DFT results

| Compound | Space group | Method | Remark | Result |
|---|---|---|---|---|
| hexagonal Al₂SnN | P6₃/mmc | PET-MAD-S 1.6 (machine-learned potential) | doubtful: it relaxed to a cell whose proportions differ from the given one's by over 8% | cell volume (8 atoms) 116.6 Å³; volume per atom 14.58 Å³ |
| monoclinic SnO₂ | C2/c | MACE-MPA-0 (machine-learned potential) | - | cell volume (Z = 8) 407.5 Å³ |
| hexagonal Zr₂VGa₃ | P6₃/mmc | r2SCAN | - | cell volume 207.2 Å³; number of formula units Z 2; volume per atom 17.27 Å³ |
| Rb2VO3 | Cmcm | HSE06 | - | cell volume 411.6 Å³; number of atoms in the cell 24 |
| trigonal ordered In₀.₅Ga₀.₅P₀.₅Sb₀.₅ | P3m1 | PBEsol | - | cell volume (4 atoms) 107.9 Å³; volume per atom 26.98 Å³ |
| orthorhombic CrMo₈O₂₇ | Ama2 | r2SCAN+U | - | cell volume 1863 Å³; number of atoms in the cell 144 |
| tetragonal Cu₂AlIn₅P₄S₄ | I-42m | MACE-MPA-0 (machine-learned potential) | - | cell volume 750.8 Å³; number of formula units Z 2 |
| tetragonal VW₂MoSi₈ | P4/mmm | PBE | - | cell volume 161.1 Å³; number of formula units Z 1 |
| Pb3ZnSe4 | R-3m | HSE06 | - | cell volume (hexagonal axes) 635.8 Å³; number of atoms in the cell 24; volume per atom 26.49 Å³ |
| hexagonal Ga₂O₃ | P6₃/mmc | GFN1-xTB (tight binding) | - | cell volume (10 atoms) 109.4 Å³ |
| cubic Nb₆BiSb | Pm-3 | MS1 | - | cell volume (8 atoms) 148.6 Å³ |
| hexagonal Ba₅Cr₂Al₃Sn | P-6m2 | PBE | - | cell volume 370.7 Å³; number of atoms in the cell 11 |
| monoclinic HfO₂ | - | SevenNet-l3i5 (machine-learned potential) | - | cell volume 140.3 Å³; number of atoms in the cell 12 |
| Ru3Pd4 | C2/m | PET-MAD-S 1.6 (machine-learned potential) | - | cell volume (Z = 2) 199.6 Å³ |
| hexagonal ZrIrGe | P-62m | MACE-MPA-0 (machine-learned potential) | - | cell volume 152.1 Å³; number of atoms in the cell 9 |
| Na2SiTeO6 | R3 | r2SCAN | - | cell volume (hexagonal axes) 341.1 Å³; number of atoms in the cell 30 |
| cubic FeIr₃ | Pm-3m | PBEsol | - | cell volume (Z = 1) 52.58 Å³ |
| monoclinic Ni₄GaGeSi₂ | Pm | r2SCAN+rVV10 | - | cell volume 99.28 Å³; number of atoms in the cell 8; volume per atom 12.41 Å³ |
| MnP-type WP | Pnma | r2SCAN | - | cell volume 116.2 Å³; number of formula units Z 4; volume per atom 14.53 Å³ |
| monoclinic AuSi₄As₂ | C2/m | PBEsol | - | cell volume (14 atoms) 262.9 Å³ |
| Tl2MnBrCl5 | I4mm | r2SCAN | - | cell volume (Z = 2) 474.2 Å³; volume per atom 26.34 Å³ |
| hexagonal Hf₄GaGeB₂ | P-6m2 | HSE06 | - | cell volume 139.2 Å³; number of atoms in the cell 8 |
| monoclinic Cd₂(SO₄)(OH)₂ | P2₁/c | r2SCAN | - | cell volume (44 atoms) 521.8 Å³ |
| Ba3HfGeO7 | I4mm | MACE-MPA-0 (machine-learned potential) | - | cell volume 367.2 Å³; number of formula units Z 2; volume per atom 15.30 Å³ |
| cubic CdF₂ | - | BLYP+D3 | - | cell volume (Z = 4) 166.8 Å³ |
| hexagonal BiOF | P-62m | r2SCAN | - | cell volume (9 atoms) 124.2 Å³; volume per atom 13.80 Å³ |
| tetragonal NaCrVF₆ | P4₂nm | r2SCAN | - | cell volume (18 atoms) 219.2 Å³ |
| trigonal Y₂Zr₄C₃N₃ | P-3m1 | r2SCAN | - | cell volume (12 atoms) 160.4 Å³ |
| monoclinic Ra₂MoF₈ | C2/m | r2SCAN+U | - | cell volume 431.9 Å³; number of atoms in the cell 22 |
| tetragonal Gd₂O₂Te | I4/mmm | r2SCAN | - | cell volume (10 atoms) 198.2 Å³ |
| Sc2HfRh9 | P4/mmm | r2SCAN | - | cell volume (Z = 1) 178.4 Å³ |
| trigonal B₂NP | P3m1 | PET-OMat-S (machine-learned potential) | - | cell volume 35.22 Å³; number of formula units Z 1 |